Compound	Space group	Method	Unit cell volume [Å³]	Number of formula units Z
Sb4SSeTe4	Pm	rVV10	315.1	1